Calculated properties

r2SCAN gives rocksalt TbN an electron–LO-phonon coupling constant α$_e$ of 0.511, an E$_b$ (electron polaron) of 32 meV, an effective mass of the electron polaron of 0.19 mₑ, an α$_h$ of 0.798, a polaronic binding energy of a hole of 51 meV and a h⁺ polaron eff. mass of 0.55 mₑ.
r2SCAN gives tetragonal Ag$_5$(PO$_4$)Se (P4/nmm, #129) an electron–LO-phonon coupling constant α$_e$ of 1.20, an E$_b$ (electron polaron) of 29 meV, an effective mass of the electron polaron of 0.35 mₑ, an α$_h$ of 2.13, a polaronic binding energy of a hole of 52 meV and a h⁺ polaron eff. mass of 1.1 mₑ.
r2SCAN predicts that orthorhombic Na$_3$VOS$_3$ (Cmc2$_1$, #36) has an electron–LO-phonon coupling constant α$_e$ of 5.71, an α$_h$ of 5.23, a polaronic binding energy of a hole of 175 meV, a h⁺ polaron eff. mass of 15 mₑ and an average LO phonon energy of 31 meV.
r2SCAN predicts that orthorhombic SrZnOSe (Cmc2$_1$, #36) has an electron–LO-phonon coupling constant α$_e$ of 1.18, an E$_b$ (electron polaron) of 44 meV, an effective mass of the electron polaron of 0.30 mₑ, an α$_h$ of 2.03, a polaronic binding energy of a hole of 76 meV and a h⁺ polaron eff. mass of 0.95 mₑ.